DFT results

* AgBi2Se3Cl (space group P21/m): r2SCAN+rVV10 isochoric heat capacity (50 K) 91.7 J/(mol K), isochoric heat capacity (100 K) 142.1 J/(mol K), isochoric heat capacity (200 K) 165.2 J/(mol K), isochoric heat capacity (298 K) 170.1 J/(mol K), isochoric heat capacity (600 K) 173.6 J/(mol K), isochoric heat capacity (1000 K) 174.3 J/(mol K)